Computed values

At the HSE06 level, Hf3Zr4SiO16 (P-42m) shows a mean atomic volume of 10.8 Å3/atom.